[HSE06] amorphous La18.18Hf18.18O63.64 (at.%), electrons trapped by the film itself, avg. over sites (remark: this method failed its lab check; a learned potential made the glass): effective U for charge state -1 = 0.16 eV
[HSE06] amorphous SrTiO3, N on O's site, mean over sites (remark: this method failed its lab check; a learned potential made the glass): effective U for charge state 0 = -0.58 eV